Computed values

[r²SCAN+DMFT at 600 K with a fixed double counting, paramagnetic] rhombohedral La4Fe3Ru intermetallic (space group R-3m), double counting: fixed, bands: r2scan, kelvin: 600: paramagnet's gap by DMFT = 0.0 eV, paramagnet's largest lasting local moment along one axis by DMFT = 1.13 μB, largest instantaneous local moment along one axis by DMFT = 2.08 μB
[PBEsol+DMFT at 600 K with a fixed double counting, paramagnetic] hexagonal Lu2Co15Ru2 intermetallic (space group P6_3/mmc): paramagnet's gap by DMFT = 0.0 eV, mass enhancement by DMFT = 2.00, electronic heat capacity coefficient γ by DMFT, per formula unit = 237.1 mJ/(mol K²), largest instantaneous local moment along one axis by DMFT = 1.61 μB, paramagnet's largest lasting local moment along one axis by DMFT = 0.70 μB
[r²SCAN+DMFT at 600 K with a fixed double counting, paramagnetic] cubic C2 Ga1 Mn6 Si1 (space group Fm-3m), double counting: fixed, bands: r2scan, kelvin: 600: paramagnet's gap by DMFT = 0.0 eV
[r²SCAN+DMFT at 600 K with a fixed double counting, paramagnetic] monoclinic magnesium chromium titanium nitride Mg3CrTi2N6 (space group P2/c), double counting: fixed, bands: r2scan, kelvin: 600: paramagnet's gap by DMFT = 0.0 eV, paramagnet's largest lasting local moment along one axis by DMFT = 1.54 μB, largest instantaneous local moment along one axis by DMFT = 2.32 μB